Calculations on SrCaHf2N4 (P4mm) with PET-OMAD-S (machine-learned potential) yield a unit-cell volume of 127.1 Å³, a number of formula units Z of 1 and a volume per atom of 15.89 Å³.
With r2SCAN+SOC, we obtain for dimolybdenum nitride (#136) a unit cell volume (6 atoms) of 74.16 Å³ and a volume per atom of 12.36 Å³.
With DFT-PBEsol, we obtain for Fe5Pt3Ni2 (P4/mmm) a cell volume V of 125.1 Å³, a number of formula units Z of 1 and a volume per atom of 12.51 Å³.
With DFT-r2SCAN, we obtain for ScIrGa2 (Cmcm) a cell volume V of 267.4 Å³, a number of formula units Z of 4 and a volume per atom of 16.71 Å³.